At the r2SCAN + spin-orbit coupling level, holes in the valence band of AgBiS₂ (silver bismuth sulfide) in R-3m, No. 166 (remark: The undoped crystal's own electrons and holes change the coefficient by 10 μV/K or more up to 10¹⁹ per cm³ at 600 K and up to 10²⁰ at 900 K, and the second set's often at heavier doping and lower temperature too. Those values hang on the gap, and on giving electrons and holes the same relaxation time. r2SCAN usually makes a gap too narrow. HSE06 gives these bands a gap of 0.67 eV) shows a Seebeck coefficient at 600 K (doping 1e+18 per cm³) of 223 μV/K, a Seebeck coefficient at 600 K (doping 1e+19 per cm³) of 454 μV/K, a Seebeck coefficient at 600 K (doping 1e+20 per cm³) of 299 μV/K and a Seebeck coefficient at 600 K (doping 1e+21 per cm³) of 128 μV/K.
At the r2SCAN + spin-orbit coupling level, conduction electrons in Zn₃BeO₄ in Pmn2₁, No. 31 shows a Seebeck coefficient at 600 K (doping 1e+18 per cm³) of -428 μV/K, a Seebeck coefficient at 600 K (doping 1e+19 per cm³) of -236 μV/K and a Seebeck coefficient at 600 K (doping 1e+20 per cm³) of -84 μV/K.
According to HSE06 + spin-orbit coupling, holes in the valence band of BaGaAlSe₄ in P4/nbm, No. 125 has a Seebeck coefficient at 600 K (doping 1e+18 per cm³) of 652 μV/K, a Seebeck coefficient at 600 K (doping 1e+19 per cm³) of 454 μV/K, a Seebeck coefficient at 600 K (doping 1e+20 per cm³) of 263 μV/K and a Seebeck coefficient at 600 K (doping 1e+21 per cm³) of 95 μV/K.
At the r2SCAN + spin-orbit coupling level, conduction electrons in Hg₃BeS₄ in I-42m, No. 121 (remark: The undoped crystal's own electrons and holes change the coefficient by 10 μV/K or more up to 10¹⁸ per cm³ at 900 K, and the second set's often at heavier doping and lower temperature too. Those values hang on the gap, and on giving electrons and holes the same relaxation time. r2SCAN usually makes a gap too narrow. HSE06 gives these bands a gap of 1.38 eV) shows a Seebeck coefficient at 600 K (doping 1e+18 per cm³) of -314 μV/K, a Seebeck coefficient at 600 K (doping 1e+19 per cm³) of -141 μV/K and a Seebeck coefficient at 600 K (doping 1e+20 per cm³) of -48 μV/K.
At the r2SCAN + spin-orbit coupling level, conduction electrons in CaSnS₂ in P2₁/m, No. 11 (remark: The undoped crystal's own electrons and holes change the coefficient by 10 μV/K or more up to 10¹⁸ per cm³ at 900 K, and the second set's often at heavier doping and lower temperature too. Those values hang on the gap, and on giving electrons and holes the same relaxation time. r2SCAN usually makes a gap too narrow. HSE06 gives these bands a gap of 0.81 eV) shows a Seebeck coefficient at 600 K (doping 1e+18 per cm³) of -414 μV/K, a Seebeck coefficient at 600 K (doping 1e+19 per cm³) of -229 μV/K and a Seebeck coefficient at 600 K (doping 1e+20 per cm³) of -91 μV/K.
At the HSE06 + spin-orbit coupling level, holes in the valence band of In₂Te₃ (indium(III) telluride) in Imm2, No. 44 shows a Seebeck coefficient at 600 K (doping 1e+18 per cm³) of 577 μV/K, a Seebeck coefficient at 600 K (doping 1e+19 per cm³) of 381 μV/K, a Seebeck coefficient at 600 K (doping 1e+20 per cm³) of 194 μV/K and a Seebeck coefficient at 600 K (doping 1e+21 per cm³) of 44 μV/K.
At the r2SCAN + spin-orbit coupling level, holes in the valence band of Sr₂WO₅ in C2/c, No. 15 shows a Seebeck coefficient at 600 K (doping 1e+18 per cm³) of 704 μV/K, a Seebeck coefficient at 600 K (doping 1e+19 per cm³) of 506 μV/K, a Seebeck coefficient at 600 K (doping 1e+20 per cm³) of 310 μV/K and a Seebeck coefficient at 600 K (doping 1e+21 per cm³) of 130 μV/K.
According to r2SCAN + spin-orbit coupling, holes in the valence band of TeSe₂O₆ in P2₁/c, No. 14 has a Seebeck coefficient at 600 K (doping 1e+18 per cm³) of 616 μV/K, a Seebeck coefficient at 600 K (doping 1e+19 per cm³) of 419 μV/K, a Seebeck coefficient at 600 K (doping 1e+20 per cm³) of 227 μV/K and a Seebeck coefficient at 600 K (doping 1e+21 per cm³) of 68 μV/K.
At the HSE06 + spin-orbit coupling level, holes in the valence band of BaLaAgSeS₂ in Cmcm, No. 63 shows a Seebeck coefficient at 600 K (doping 1e+18 per cm³) of 622 μV/K, a Seebeck coefficient at 600 K (doping 1e+19 per cm³) of 425 μV/K, a Seebeck coefficient at 600 K (doping 1e+20 per cm³) of 242 μV/K and a Seebeck coefficient at 600 K (doping 1e+21 per cm³) of 98 μV/K.
According to r2SCAN + spin-orbit coupling, conduction electrons in L12 yttrium trialuminide (remark: The undoped crystal's own electrons and holes change the coefficient by 10 μV/K or more up to 10²¹ per cm³ at 300 K, up to 10²¹ at 600 K and up to 10²¹ at 900 K, and the second set's often at heavier doping and lower temperature too. Those values hang on the overlap, and on giving electrons and holes the same relaxation time. r2SCAN can close a real gap. HSE06 gives these bands no gap) has a Seebeck coefficient at 600 K (doping 1e+18 per cm³) of 0 μV/K, a Seebeck coefficient at 600 K (doping 1e+19 per cm³) of 0 μV/K, a Seebeck coefficient at 600 K (doping 1e+20 per cm³) of 0 μV/K and a Seebeck coefficient at 600 K (doping 1e+21 per cm³) of 0 μV/K.
At the HSE06 + spin-orbit coupling level, conduction electrons in β-sodium bisulfate shows a Seebeck coefficient at 600 K (doping 1e+18 per cm³) of -504 μV/K, a Seebeck coefficient at 600 K (doping 1e+19 per cm³) of -308 μV/K and a Seebeck coefficient at 600 K (doping 1e+20 per cm³) of -131 μV/K.
According to r2SCAN + spin-orbit coupling, holes in TlC3H2Se in P-1 has a Seebeck coefficient at 600 K (doping 1e+18 per cm³) of 668 μV/K, a Seebeck coefficient at 600 K (doping 1e+19 per cm³) of 470 μV/K, a Seebeck coefficient at 600 K (doping 1e+20 per cm³) of 275 μV/K and a Seebeck coefficient at 600 K (doping 1e+21 per cm³) of 95 μV/K.